Computed values

LiNO3 (space group R-3c) by AMSET without the carriers' screening of phonons (r²SCAN's bands fitted to HSE06's, with spin-orbit coupling) -> hole mobility at 600 K (AMSET) 0.0 cm2/V·s, p-type PF_max (AMSET, 600 K) 2.9 μW/(cm K²), thermoelectric power from AMSET for 10¹⁹ holes/cm³ at 600 K 658 μV K⁻¹, dimensionless figure of merit at 600 K, optimized over hole concentration, for an assumed phonon thermal conductivity 0.17, hole mobility μ_h at 600 K along the second-highest-mobility axis (AMSET) 1 cm2/V·s, hole POP scattering rate at 600 K (undoped crystal) 1056.9 per ps
tetragonal AgCd₂AlS₄ (space group I4̄2m) by AMSET without the carriers' screening of phonons (r²SCAN's bands fitted to HSE06's, with spin-orbit coupling) -> hole mobility at 600 K (AMSET) 2 cm2/V·s, p-type PF_max (AMSET, 600 K) 8.7 μW/(cm K²), thermoelectric power from AMSET for 10¹⁹ holes/cm³ at 600 K 606 μV K⁻¹, dimensionless figure of merit at 600 K, optimized over hole concentration, for an assumed phonon thermal conductivity 0.45, hole mobility μ_h at 600 K along the second-highest-mobility axis (AMSET) 2 cm2/V·s, hole POP scattering rate at 600 K (undoped crystal) 437.8 per ps
NaCl-type cadmium sulphide, temperature: 600, bands: hse06, carriers: holes, doping: 21 by AMSET (r²SCAN's bands fitted to HSE06's, with spin-orbit coupling) -> hole mobility at 600 K (AMSET) 13 cm2/V·s, hole mobility μ_h at 600 K along the second-highest-mobility axis (AMSET) 13 cm2/V·s, ratio of POP to total scattering rate for holes in the pristine crystal at T = 600 K 90 %, hole POP scattering rate at 600 K (undoped crystal) 252.4 per ps, hole mobility calculated with AMSET at 600 K for a carrier concentration of 10²¹ cm⁻³ 47 cm2/V·s, AMSET-calculated electrical conductivity at 10²¹ cm⁻³ hole doping and 600 K 7532 S/cm